Q: What does PET-OMat-S (machine-learned potential) give for Y₃Mn₃Zn₂N₂ (R3̄m, #166)?
A: The volume per atom is 17 Å³/atom.